DFT results

| compound | symmetry | functional | result |
|---|---|---|---|
| Mn2IrPtSn2 | P-4m2 | PET-OMat-S (machine-learned potential) | unit cell volume (6 atoms) 118.1 Å³ |
| Ni3GaAs3 | P3m1 | r2SCAN+rVV10 | unit cell volume 1153 Å³; number of atoms in the cell 77; volume per atom 14.98 Å³ |
| ZnSc2O | R3m | DFT-PBEsol | unit cell volume (hexagonal axes) 180.4 Å³; number of atoms in the cell 12 |
| copper aluminum diselenide | R-3m | PBE+U | unit cell volume (hexagonal axes) 272.5 Å³; number of formula units Z 3 |
| Mg3Zn2 | Immm | DFT-PBEsol | unit cell volume (10 atoms) 189.3 Å³ |
| VAsBr | P3m1 | PBE+D3(BJ) | unit cell volume (Z = 1) 58.50 Å³ |
| Ni3Ag6Sn2Bi | P3m1 | DFT-HSE06 | unit cell volume 209.6 Å³; number of atoms in the cell 12 |
| CSiO4 | F-43m | AM05 | unit cell volume (Z = 4) 326.6 Å³; volume per atom 13.61 Å³ |
| KBiCrCl6 | C2/c | r2SCAN+U+rVV10 | unit cell volume 1056 Å³; number of atoms in the cell 36 |
| Pd3AgCuIn | P3m1 | DFT-PBEsol | unit cell volume (6 atoms) 91.29 Å³ |
| SnSiO4 | C2 | RPBE+D3 | unit cell volume (24 atoms) 427.0 Å³ |
| In2Al2N3As | Pmm2 | PET-OMat-S (machine-learned potential) | unit cell volume (8 atoms) 125.7 Å³; volume per atom 15.72 Å³ |
| Al2Ge | P-3m1 | r2SCAN+rVV10 | unit cell volume (3 atoms) 57.39 Å³ |
| MnCoPd3Pt3 | Pmm2 | DFT-PBE | unit cell volume (Z = 1) 118.6 Å³; volume per atom 14.82 Å³ |
| Ta2NbPtS8 | Pmm2 | r2SCAN+rVV10 | unit cell volume (Z = 1) 236.1 Å³ |
| Mg2CdZnSe4 | R3m | DFT-r2SCAN | unit cell volume (hexagonal axes) 624.1 Å³; number of formula units Z 3 |